Calculated properties

YPdP (P63/mmc), +3% biaxial strain in the (0001) plane | HSE06 | lowest zone-center optical phonon frequency (negative if imaginary): -55.98 1/cm
AgNiF₅ (C2/c) | r²SCAN+U | formation energy from the elements: -1.7 eV/atom
Ni₂Fe₃P₆TeO₂₄ (R3) | r²SCAN+U and HSE06 (remark: signs depend on the cell's orientation) | piezoelectric modulus e11: -0.08 C m⁻² | piezoelectric modulus e14: 0.01 C m⁻² | piezoelectric modulus e15: 0.02 C m⁻² | piezoelectric modulus e22: -0.16 C m⁻² | piezoelectric modulus e31: 0.21 C m⁻² | piezoelectric modulus e33: 0.27 C m⁻²
Sc₄Mo₃ (Cmme) | r2SCAN | ⟨V_Bader⟩(Sc): 14.4 Å³ | ⟨V_Bader⟩(Mo): 27.9 Å³
Li₂TeCl₆ (P3̄1m), P3̄1m ordering, 33% unlike pairs | vdW-DF3-opt1 | formation energy from the elements: -1.0 eV/atom
Heusler Fe₂MnSi | LAK | formation energy from the elements: 0.0 eV/atom
HfCuZn₄ (P4/mmm) | r2SCAN | worst-axis resistivity scaling figure of merit ρ_0 × λ: 21.2 ×10⁻¹⁶ Ω m²
PuRuB₂ (Pnma) | r2SCAN | cell volume per atom: 12 Å³/atom